Computed values

When H in an interstitial position in K2SrP4O12 in I-4 is calculated with r2SCAN with HSE06 band edges, the transition level above valence band (+1/-1) is 4.31 eV and the transition level below conduction band (+1/-1) is 3.33 eV.
We ran r2SCAN+rVV10 on Cs3AcU2Te6 in C2/m and found that its electron mass (along b) is 0.37 m_e, its electron mass (along a) is 0.38 m_e and its electron mass (normal to the ab plane) is 0.61 m_e.
We ran DFT-r2SCAN on Ca2RhIn8 in P4/mmm and found that its shear modulus is 32.1 GPa, its Young's modulus is 80.6 GPa, its Poisson ratio is 0.25, its density is 6.90 g/cm³, its hydrostatic bulk modulus is 54.6 GPa and its universal anisotropy index is 0.06.
We ran r2SCAN + SOC on Hg4Te2SeS in I-42m (remark: The undoped crystal's own electrons and holes change the coefficient by 10 μV/K or more up to 10¹⁹ per cm³ at 300 K, up to 10²⁰ at 600 K and up to 10²⁰ at 900 K, and the second set's often at heavier doping and lower temperature too. Those values, of which some even have their sign reversed, hang on the gap, and on giving electrons and holes the same relaxation time. r2SCAN usually makes a gap too narrow. HSE06 gives these bands no gap) and found that its undoped Seebeck coefficient with scattering by density of states (300 K) is -128 μV/K, its undoped Seebeck coefficient with scattering by density of states (600 K) is -108 μV/K and its undoped Seebeck coefficient with scattering by density of states (900 K) is -93 μV/K.
We ran DFT-PBEsol on K2LaAgI6 in P-3m1 and found that its formation energy is -1.37 eV/atom.
When InVO4 in I4_1/amd is calculated with DFT-r2SCAN, the electron mass (in the ab plane) is 4.7 m_e and the electron mass (along c) is 2.2 m_e.
When Au5Cu4 in I4/mmm is calculated with EAM (force field) (remark: doubtful: it relaxed to a cell whose proportions differ from the given one's by over 8%), the shear modulus (Hill average) is 34.52 GPa, the Young's modulus (Hill average) is 95.80 GPa, the elastic constant C11 is 205.1 GPa, the elastic constant C12 is 96.14 GPa, the elastic constant C13 is 130.3 GPa and the elastic constant C33 is 157.8 GPa.
When a Ta vacancy defect in M-type HoTaO4 (at the chemical potential limit most favorable to the defect) is calculated with r2SCAN with HSE06 band edges, the formation energy with Fermi level at valence band top (charge +3) is 2.82 eV, the formation energy with Fermi level at valence band top (charge +2) is 2.81 eV, the formation energy with Fermi level at valence band top (charge 0) is 5.46 eV, the formation energy with Fermi level at valence band top (charge -1) is 7.50 eV, the formation energy with Fermi level at valence band top (charge -2) is 10.04 eV and the formation energy with Fermi level at valence band top (charge -5) is 17.74 eV.
We ran r2SCAN with hybrid band edges on amorphous Sr0.9Ga0.1O1.05 on GaN (remark: a learned potential made the glass) and found that its hole barrier is 0.173 eV.
When Hf2V3Ge in P63/mmc is calculated with DFT-r2SCAN, the mean Bader basin volume (Hf) is 16.3 Å³, the mean Bader basin volume (V) is 15.5 Å³ and the mean Bader basin volume (Ge) is 21.5 Å³.
We ran DFT-r2SCAN on CaHgO2(110) surface in Cmcm and found that its surface energy is 0.74 J/m2.
When Mg3PdIn in C2/m is calculated with DFT-r2SCAN, the nearest neighbours (Mg–Pd) is 2.67 Å and the nearest neighbours (Pd–In) is 2.73 Å.
We ran r2SCAN+rVV10 with HSE06 band edges on the TmTl(110) [Pm-3m]/CdS(110) [F-43m] interface (remark: this method failed a lab check: a barrier's change between two metals on one substrate; 4f levels left out) and found that its electron barrier is -0.19 eV and its hole barrier is 2.30 eV.
We ran r2SCAN+rVV10 on amorphous aluminum silicon oxynitride (Si/(Al+Si) = 0.44, N/(N+O) = 0.5) (remark: a learned potential made the glass; this method failed its lab check; its conductivities tend to be low) and found that its Allen-Feldman thermal conductivity (100 K) is 0.519 W/(m K), its Allen-Feldman thermal conductivity (150 K) is 0.827 W/(m K), its Allen-Feldman thermal conductivity (200 K) is 1.06 W/(m K), its Allen-Feldman thermal conductivity (250 K) is 1.24 W/(m K), its Allen-Feldman thermal conductivity (400 K) is 1.53 W/(m K) and its Allen-Feldman thermal conductivity (500 K) is 1.63 W/(m K).
When Pd5Ga in Pmmn is calculated with DFT-PBEsol (remark: without LO-TO splitting), the highest zone-center phonon frequency is 226 cm-1.
When BaLaMnTe4 in P2_1/m is calculated with r2SCAN+rVV10, the bulk over shear modulus is 1.90, the longitudinal sound speed is 3.20 km/s, the transverse sound speed is 1.78 km/s, the mean sound speed is 1.98 km/s, the Debye temperature is 183 K and the minimum lattice thermal conductivity is 0.36 W/(m K).
We ran r2SCAN with HSE06 band edges on interstitial Al in CuPt-ordered GaAlAs2 in R3m (in the growth that favours it most) and found that its formation energy with Fermi level at valence band top (charge +3) is 1.06 eV.
When BiCrPaO5 in C2/c is calculated with r2SCAN+U shifted to the HSE06 gap, the refractive index at 589 nm (nearly perpendicular to the bc plane) is 1.75, the refractive index at 589 nm (at 4° from c) is 1.90 and the refractive index at 589 nm (along b) is 2.42.
When Sc6SnS4 in Cmcm is calculated with DFT-r2SCAN, the electrons per atom (filled shells, S 3p) is 4.7 and the band centre from the Fermi level (filled shells, S 3p) is -5.66 eV.
We ran r2SCAN+U on CoSb3(PO4)6 in P1 and found that its magnetisation is 0.11 T.
When CdGdPtGe2 in I-4m2 is calculated with SevenNet-l3i5 (machine-learned potential), the lowest optical phonon at the zone centre (negative if imaginary) is 31.08 cm⁻¹.
We ran r2SCAN + SOC on Ag2SiP2 in I-42d and found that its valence spin splitting is 0.00 meV and its conduction spin splitting is 0.00 meV.
We ran r2SCAN+U+rVV10 on Tl3WBr2Cl6 in P-1 and found that its hole mass (at 29° from the normal to the bc plane) is 0.42 m_e, its hole mass (along [11−1]) is 2.3 m_e and its hole mass (at 8° from [011]) is 2.5 m_e.
We ran r2SCAN+rVV10 with HSE06 band edges on O on Te's site in ZnTe in F-43m (in the growth that favours it most) and found that its formation energy with Fermi level in mid gap is 1.78 eV.